Computed values

GaHgCsF6 (space group P312, No. 149)
functional: DFT-HSE06
remark: doubtful: two programs disagree under PBEsol
mh* (harmonic average over directions): 8.649 mₑ

SiN2 (space group Pa-3), +2.4% biaxial strain in the (001) plane
functional: DFT-PBEsol
remark: doubtful
mh* (harmonic average over directions): 0.706 mₑ

Li2SnO3 (space group Cmc21)
functional: WC
mh* (harmonic average over directions): 1.334 mₑ

AgBa2SbO6 (space group I4/m, No. 87)
functional: DFT-r2SCAN
remark: doubtful: two programs disagree under PBEsol
mh* (harmonic average over directions): 1.993 mₑ

Mg2Cd3ZnO6 (space group P2/m), -1% uniaxial strain along [010]
functional: DFT-r2SCAN
remark: doubtful
mh* (harmonic average over directions): 0.798 mₑ

TiGeO4 (space group P21, No. 4), 2 + 2 superlattice
functional: DFT-PBEsol
remark: doubtful
mh* (harmonic average over directions): 2.610 mₑ

PbMgS2 (space group C2/m, No. 12)
functional: DFT-PBEsol
mh* (harmonic average over directions): 0.622 mₑ
modulus of rigidity (Hill average): 35.20 GPa
aggregate Young's modulus Y (VRH): 89.45 GPa
polycrystalline Poisson's ratio ν (Hill average): 0.271
polycrystalline longitudinal sound velocity: 4.440 km/s

Bi2S2Se (space group Pnnm, No. 58)
functional: DFT-HSE06
mh* (harmonic average over directions): 0.220 mₑ